DFT results

glassy Si0.4N0.4O0.2, Si on the O site (SiO), site average / HSE06 (remark: this method missed its lab check in oxides; a learned potential made the glass) / vertical level above valence band (charge +2 to +1) 3.12 eV / vertical level below conduction band (charge +2 to +1) 1.56 eV / vertical level above valence band (charge +1 to +2) 0.17 eV / vertical level below conduction band (charge +1 to +2) 4.49 eV / vertical level above valence band (charge +1 to 0) 3.35 eV / vertical level below conduction band (charge +1 to 0) 1.30 eV